| formula | symmetry | system | theory | remark | result |
|---|---|---|---|---|---|
| SrBa5O6 | C2/m | - | r2SCAN | - | Frohlich mass (hole) 1.7 m_e; Frohlich mass (electron) 0.54 m_e |
| FeNi3 | Pmmm | - | r2SCAN | - | interband ε2 (0.5 eV) 29; interband ε2 (0.75 eV) 22; interband ε2 (1 eV) 28; interband ε2 (1.25 eV) 32; interband ε2 (1.5 eV) 30; interband ε2 (2 eV) 28 |
| AlCu14Sc | P4/mmm | - | r2SCAN | - | volume 12 Å³ per atom |
| SrMgGe | Pnma | at 600 K | r2SCAN | - | frequency below which heat is carried in 100 nm grains (50%) 62 cm-1; frequency below which heat is carried in 100 nm grains (90%) 112 cm-1 |
| Be2Si2P3As | C2 | - | PBEsol | - | mean electron mass 0.32 electron masses |
| PtRh2Mo | Ama2 | - | r2SCAN | - | permittivity at 633 nm (ε1) 7.5; permittivity at 633 nm (ε2) 50 |
| AuAgSe | P2_1 | - | r²SCAN+rVV10 | may be too low, without LO-TO splitting | highest phonon frequency 237 cm-1 |
| Pd7Sc3 | C2/m | - | r2SCAN | - | nearest neighbours (Sc–Pd) 2.68 Å |
| Ca4PdZn | P4/mmm | - | PBEsol | - | density of states within about 0.2 eV of the Fermi level 0.711 states/eV per atom; shear modulus (Hill average) 17.85 GPa; Young's modulus (Hill average) 44.71 GPa; elastic constant C11 63.84 GPa; elastic constant C12 15.91 GPa; elastic constant C13 17.72 GPa |
| InGaZnO4 | P2/m | N on O's site next to Sn on Ga's site, an ordered alloy | HSE06 | - | metastable transition level above valence band (+2/+1) 0.38 eV; metastable transition level below conduction band (+2/+1) 2.61 eV |
| Pd5Mg | Cmmm | (001) biaxial strain, ε∥ = +2.4%, ε⊥ = 0 | r2SCAN | - | lowest optical phonon at the zone centre (negative if imaginary) 105.1 cm⁻¹ |
| AlCdSbS | R3m | - | HSE06 + SOC | - | undoped conductivity over relaxation time (600 K) 0.00080 ×10¹⁸ per Ω m s; undoped conductivity over relaxation time (900 K) 0.022 ×10¹⁸ per Ω m s |